Within MVS, Cr₃B₄ in Immm is found to have an electronic DOS in a window of about ±0.2 eV centered on the Fermi energy of 0.669 states/eV per atom.

Within HSE, W3Mn in Cmmm is found to have an electronic DOS in a window of about ±0.2 eV centered on the Fermi energy of 0.415 states/eV per atom, a spin polarization near the Fermi level of 31.91 % and a maximum local spin moment of 3.969 Bohr magnetons.

rutile-type WO₂ (under an applied pressure of 3 GPa) was studied in optB88-vdW, where its electronic DOS in a window of about ±0.2 eV centered on the Fermi energy equals 0.313 states/eV per atom.

In₂Al₃N₄Sb in Cm was studied in SCAN, where its electronic DOS in a window of about ±0.2 eV centered on the Fermi energy equals 0.160 states/eV per atom.